Simulation summary

According to r2SCAN meta-GGA, DyFeB4 (space group Pbam) has a formation energy of -0.60 eV per atom.